Calculated properties

* Wadsley–Roth Nb₉O₂₁(PO₄) (space group I4̄), V_O center, 8g (0.18, 0.78, 0.02), in the defect's most favourable growth limit: r²SCAN with HSE06 band edges (remark: further charges may be stable; By its imaginary polar vibration the perfect crystal would distort at 0 K, and these numbers are for the undistorted form) formation energy with Fermi level in mid gap -1.87 eV
* NiRu₃Cu₈ (space group P3̄m1), lattice parameters set to Co₃NiCu₈ values: HSE (remark: without LO-TO splitting) top optical phonon 256 cm-1
* SrBiMnFeO₆ (space group R3): r²SCAN+U density 7.15 g/cm³, energy above competing phases 8 meV/atom
* Kr (space group Fm3̄m): G0W0+BSE binding energy of the lowest direct exciton 2.022 eV, energy of the lowest bright exciton 9.771 eV, onset of strong absorption (10 per μm) 9.520 eV, reflectance at 589 nm 2.465 %, refractive index at 589 nm 1.373, refractive index at 193 nm 1.469; vs experiment: Kr (solid, Fm-3m): exciton binding energy 1.53 eV (depends on the exciton model applied), refractive index 1.367 (at 589 nm, 67 K)
* NiCrRhO₄ (space group Imma): r²SCAN+U shear modulus 64 GPa, Young's modulus 172 GPa
* CuRhSiS₄ (space group Imma), T = 600 K: r²SCAN lattice thermal conductivity within one 100 nm grain (a) 4.2 W/(m K), lattice thermal conductivity within one 100 nm grain (b) 3.8 W/(m K), lattice thermal conductivity within one 100 nm grain (c) 3.8 W/(m K)
* Hf₃MnFe₂ (space group P4/mmm): r²SCAN sizes of spin moments (with spin-orbit coupling, Mn) 2.90 μB, sizes of spin moments (with spin-orbit coupling, Fe) 1.19 μB
* Na2PtH2F8 (space group C2/m): r²SCAN electrons per atom (filled shells, Pt 5d) 7.4, band centre from the valence band top (filled shells, Pt 5d) -3.08 eV, electrons per atom (filled shells, H 1s) 0.3, band centre from the valence band top (filled shells, H 1s) -7.23 eV, electrons per atom (filled shells, F 2p) 5.6, band centre from the valence band top (filled shells, F 2p) -3.48 eV